First-principles data

Crystal & Symmetry & Method & Result \\
\hline
PdCuO$_2$ & P2/m, no. 10 & r2SCAN+U & volume of the unit cell 93.52 Å³; number of atoms in the cell 8 \\
K2NiF4-type FeSr$_2$O$_4$ & - & PET-OMat-S (machine-learned potential) & volume of the unit cell (Z = 2) 190.9 Å³ \\
PbTeSe$_3$ & Pnma, no. 62 & r2SCAN+rVV10 & volume of the unit cell 554.2 Å³; number of formula units Z 4; volume per atom 27.71 Å³ \\
In$_4$PNSb$_2$ & Amm2, no. 38 & DFT-HSE06 & volume of the unit cell 430.5 Å³; number of atoms in the cell 16; volume per atom 26.90 Å³ \\
Cu2InCoSe4 & I-42m & HSE12 & volume of the unit cell 370.3 Å³; number of atoms in the cell 16; volume per atom 23.15 Å³ \\
CaRbCsClI$_3$ & Imm2, no. 44 & MS-B86bl & volume of the unit cell (14 atoms) 696.1 Å³; volume per atom 49.72 Å³ \\
Ir3Ga & Cmmm & mBEEF & volume of the unit cell 109.1 Å³; number of atoms in the cell 8; volume per atom 13.64 Å³ \\
Ga$_8$IrSc$_2$ & P4/mmm, no. 123 & r2SCAN+rVV10 & volume of the unit cell (Z = 1) 184.6 Å³ \\
Pb$_2$SSe & P4/mmm, no. 123 & MACE-MPA-0 (machine-learned potential) & volume of the unit cell 115.3 Å³; number of formula units Z 1 \\
Hf$_3$Si$_3$N$_8$ & R$\bar{3}$m, no. 166 & DFT-HSE06 & volume of the unit cell (hexagonal axes) 448.5 Å³; number of atoms in the cell 42 \\
Au$_3$Pd$_2$ & C2/m, no. 12 & DFT-PBEsol & volume of the unit cell 159.6 Å³; number of atoms in the cell 10; volume per atom 15.96 Å³ \\
K$_2$SbNbO$_6$ & Pmm2, no. 25 & DFT-PBEsol & volume of the unit cell 126.3 Å³; number of formula units Z 1; volume per atom 12.63 Å³ \\
Hg$_2$Rb$_2$Cs$_2$PAs & Pm, no. 6 & DFT-PBEsol & volume of the unit cell 312.7 Å³; number of formula units Z 1 \\
Pt3TeSSe4 & P3m1 & rev-vdW-DF2 & volume of the unit cell 187.5 Å³; number of atoms in the cell 9 \\
zirconium tritelluride (ZrTe$_3$) & P4/mmm, no. 123 & revTPSS & volume of the unit cell 112.5 Å³; number of formula units Z 1 \\
MoWS$_6$ & P4/mmm, no. 123 & PET-OMAD-S (machine-learned potential) & volume of the unit cell 199.4 Å³; number of formula units Z 1 \\
mullite-type Ga$_4$Bi$_2$O$_9$ & - & DFT-HSE06 & volume of the unit cell (30 atoms) 393.3 Å³ \\
SiGe$_7$ & Amm2, no. 38 & DFT (LDA) & volume of the unit cell 357.3 Å³; number of atoms in the cell 16 \\
BaPbMgF6 & I4mm & DFT-r2SCAN & volume of the unit cell 257.6 Å³; number of formula units Z 2 \\
W$_2$Te$_3$Se & Cm, no. 8 & rVV10 & volume of the unit cell 609.0 Å³; number of atoms in the cell 24 \\
Y2NiCuC & P4/mmm & DFT (LDA) & volume of the unit cell 83.01 Å³; number of formula units Z 1 \\
NaAsS$_2$ & P2$_1$/c, no. 14 & DFT-r2SCAN & volume of the unit cell (Z = 4) 377.1 Å³ \\
CaPdAgSi2 & I-4m2 & PET-OMAD-S (machine-learned potential) & volume of the unit cell (10 atoms) 176.7 Å³ \\
Hf2Re3Os & Ama2 & DFT-r2SCAN & volume of the unit cell (24 atoms) 407.0 Å³; volume per atom 16.96 Å³ \\